compound  space group  case  expt.  method  remark  result
AgMnOSe  P4/nmm  -  -  r2SCAN + spin-orbit coupling  -  magnetocrystalline anisotropy energy per unit volume 0.62 MJ/m³; magnetic anisotropy ΔE 0.29 meV per magnetic atom
HfZr7  Immm  -  -  r²SCAN  -  formation energy per atom 0.03 eV per atom
trigonal silver aluminum selenide  P3m1  +0.75% [1-100] uniaxial strain  -  PBE0  without LO-TO splitting  highest Γ-point phonon frequency 367 cm^-1
hexagonal InBa3  P63/m  -  -  PBEsol  -  crystallographic density D_x 4.95 g/cm3; E_compound − E_competing phases -13 meV atom⁻¹; total DOS at the Fermi energy 0.68 per eV per atom
Mg32TeSe25S6  P-6m2  -  -  a search for hops corrected in HSE06 (with a learned potential, which alone relaxed some or all structures)  -  activation energy for magnesium migration by the vacancy mechanism along the most favourable path, calculated with HSE06 0.30 eV
LaB6  Pm-3m  -  plasma energy = 4.3 eV  r²SCAN  -  Drude plasma energy ħΩ_p 5.42 eV; root mean square (RMS) electron velocity on the Fermi surface 10.0 ×10⁵ m/s; product of resistivity and mean free path 17.4 ×10⁻¹⁶ Ω m²
tetragonal Ni4SrGeP2  P4/mmm  -  -  r²SCAN  -  CIELAB lightness L* 81; CIELAB a* -1; CIELAB b* (+ yellow, − blue) 13; chroma in the CIE L*a*b* colour space 13
monoclinic Ba2SiTe2S2  P21/m  -  -  r2SCAN+rVV10  -  one-dimensional rms displacement of Ba atoms at 0 K 0.042 angstrom; one-dimensional rms displacement of Si atoms at 0 K 0.050 angstrom; one-dimensional rms displacement of Te atoms at 0 K 0.044 angstrom; one-dimensional rms displacement of S atoms at 0 K 0.055 angstrom